Ba2ScAuO6 [Fm-3m, cubic]; HSE06 hybrid DFT; unit cell volume (Z = 4) 542.6 Å³; volume per atom 13.57 Å³